crystal, symmetry, system, method, remark, result
intermetallic Y2PdPtAl4, "Amm2, no. 38", -, DFT (r2SCAN), -, resistivity–mean free path product along the worst axis 33.2 ×10⁻¹⁶ Ω m²
osmium silicide (OsSi2), "Cmce, no. 64", -, DFT (r2SCAN), -, K/G 1.64; longitudinal wave velocity 6.44 km/s; transverse elastic wave velocity v_t 3.74 km/s; mean sound velocity v_m 4.15 km/s; Debye temperature θ_D 511 K; amorphous limit of the lattice thermal conductivity 1.3 W/(m·K)
Ba3CuSb2O9, "Cc, no. 9", -, r²SCAN+U, -, antimony 5p occupation number per atom 1.1; occupied Sb 5p band centre relative to the VBM -4.90 eV; oxygen 2p occupation number per atom 5.2; occupied O 2p band centre relative to the VBM -2.31 eV
ZnNiSiO4, "Cmcm, no. 63", -, r²SCAN+U, -, pressure coefficient of the band gap dE_g/dP 18.9 meV/GPa; calculated band gap volume deformation potential -3.19 eV; calculated dE_g^dir/d ln V -2.48 eV; logarithmic volume derivative of the magnetic moment 0.00; bulk modulus of elasticity 169 GPa
I4/mmm Gd2BiO2(001)/P-3m1 ZrSe2(0001), -, -, r²SCAN+rVV10, this method failed a lab check: work of separation, work per unit area to separate the interface into two free surfaces 2.25 J/m^2
nickel iridium silicide (NiIr3Si2), "P-4m2, no. 115", -, DFT (r2SCAN), -, average partial charge on nickel by Bader partitioning 0.04 e; average partial charge on iridium by Bader partitioning -1.13 e; average partial charge on silicon by Bader partitioning 1.68 e
intermetallic La2YRh2, "P4/mbm, no. 127", -, DFT (r2SCAN), -, EFG V_zz (La) -7.42 ×10²¹ V/m²; EFG asymmetry parameter η at the La site 0.20; magnitude of the La quadrupole coupling constant 37.0 MHz; highest ν_NQR(La) 7.89 MHz; EFG V_zz (Y) 4.81 ×10²¹ V/m²; EFG asymmetry parameter η at the Y site 0.00
LaYO2Se, "P21/m, no. 11", 300 K, DFT (r2SCAN), -, Λ_median of heat-carrying phonons 27 nm; median v_g of heat-carrying phonons 2.5 km/s; median relaxation time of heat-carrying phonons 11 ps